DFT results

| Formula | Symmetry | System | Theory | Remark | Result |
|---|---|---|---|---|---|
| Ag2MnFe2(PO4)3 | C2/c, monoclinic | - | r2SCAN+U | - | nearest-neighbour P–O distance 1.53 Å; nearest-neighbour Fe–O distance 1.97 Å; nearest-neighbour Mn–O distance 2.18 Å; nearest-neighbour Ag–O distance 2.39 Å |
| Nb3O2Cl5 | Pnnm, orthorhombic | - | r²SCAN | - | average Bader volume per Nb atom 12.4 Å3; average Bader volume per O atom 13.1 Å3; average Bader volume per Cl atom 26.1 Å3 |
| TlLuTe2 | R-3m, rhombohedral | Pm atom occupying a Lu lattice site (PmLu), in the growth limit that most favours this defect | r2SCAN+rVV10 with HSE06 band edges | - | midgap formation energy 0.09 eV |
| C7H4I2Se | P21/m | - | DD-RSH-CAM | - | computed minimum direct band gap 2.146 eV |
| Ag2VO3F | P2_1/c, monoclinic | - | r²SCAN | - | elastic constant C46 -3.0 GPa |
| Co3Zn5 | Fmmm, orthorhombic | - | r²SCAN | - | average volume per atom 12.3 Å³/atom |
| Mn3VSb2(PO4)6 | R3, rhombohedral | - | r2SCAN+U | - | effective hole mass parallel to the ab plane 4.7 m₀; mh* along c 14 m₀ |
| Cs2PbTe2 | Ibam, orthorhombic | - | HSE | doubtful | orientationally averaged effective hole mass (harmonic average) 5.149 m₀ |
| CsScTe2 | I4/mcm, tetragonal | - | an optimally tuned hybrid (PBE-based) | - | optimally tuned short-range exact-exchange fraction 39.1 %; spread of the Wannier function used for tuning 3.48 Å² |
| LaBi4Ni2O4 | I4/mmm, tetragonal | - | r2SCAN+rVV10 | - | crystallographic density Dx 9.18 g cm⁻³; energy above the convex hull of competing phases 132 meV/atom; atomization energy per atom 4.51 eV/atom; D(EF) 0.40 per eV per atom |
| La2Sc3Ni5 | P6_3/mmc, hexagonal | - | r²SCAN | - | average volume per atom 20.2 Å³/atom |
| Ti2SnRu3O12 | I4_1md, tetragonal | - | r2SCAN+U | - | K0 244 GPa |
| Cs5NpSe6 | C2/m, monoclinic | - | r2SCAN+rVV10 | - | electronic DOS at the Fermi energy 0.79 per eV per atom |
| ordered GeTe0.75Se0.25 | Pm, monoclinic | - | r2SCAN+rVV10 | - | average volume per atom 27.2 Å³/atom |
| Bi4SnS7 | P-3m1, trigonal | - | r2SCAN+rVV10 shifted to the HSE06 gap | - | zero-frequency electronic refractive index 3.74; high-frequency dielectric constant ε∞ 14.0; optical constant n at 589 nm 4.50; static electronic birefringence 0.205; refractive-index anisotropy at 589 nm 0.812; direct absorption onset at α = 1 μm⁻¹ 1.44 eV |
| NbZrS3Te | P3m1, trigonal | - | PBEsol+DMFT | - | max. long-lived d moment (PM state) 0.283 μ_B; highest instantaneous on-site magnetic moment of the d electrons 1.748 μ_B; mass enhancement factor 1.170 |